{"formula": "huntite-type lanthanum ferroborate", "xc": "r²SCAN", "unit cell volume (hexagonal axes, Z = 3) [Å³]": 616.8, "volume per atom [Å³]": 10.28}
{"formula": "monoclinic Ca4PbTi3O12", "sg": "P2_1", "xc": "r²SCAN", "unit cell volume [Å³]": 471.6, "number of atoms in the cell": 40}
{"formula": "tetragonal IrCo4", "sg": "I4/mmm", "xc": "MACE-MPA-0 (machine-learned potential)", "conventional cell volume (Z = 2) [Å³]": 117.9}
{"formula": "tetragonal NaCrFeAs2", "sg": "I-4m2", "xc": "r²SCAN", "cell volume V [Å³]": 189.1, "number of atoms in the cell": 10}
{"formula": "tetragonal bismuth(III) oxyiodide", "sg": "P4/nmm", "xc": "r2SCAN0", "cell volume V [Å³]": 151.6, "number of formula units Z": 2}
{"formula": "CsLaFeO3", "sg": "P63/mmc", "xc": "r2SCAN+U", "unit cell volume [Å³]": 238.0, "number of formula units Z": 2}
{"formula": "cubic ZrCoCuAl", "sg": "F-43m", "xc": "r²SCAN", "unit cell volume [Å³]": 234.4, "number of atoms in the cell": 16, "volume per atom [Å³]": 14.65}
{"formula": "Cs3Ag2I", "sg": "P4/mmm", "xc": "GGA-PBEsol", "cell volume V [Å³]": 255.9, "number of formula units Z": 1}
{"formula": "Sr6As3ICl2", "sg": "C2/m", "xc": "MACE-MPA-0 (machine-learned potential)", "cell volume [Å³]": 810.0, "number of formula units Z": 2}
{"formula": "tetragonal Pt5TlSi", "sg": "P4/mmm", "xc": "GGA-PBEsol", "unit cell volume [Å³]": 112.1, "number of formula units Z": 1}
{"formula": "orthorhombic Pd2S3", "sg": "Pmmn", "xc": "r2SCAN+rVV10", "cell volume V [Å³]": 212.0, "number of atoms in the cell": 10, "volume per atom [Å³]": 21.20}
{"formula": "monoclinic LiAg2NbSe2S2", "sg": "P2", "xc": "GGA-PBEsol", "unit cell volume [Å³]": 218.1, "number of atoms in the cell": 8}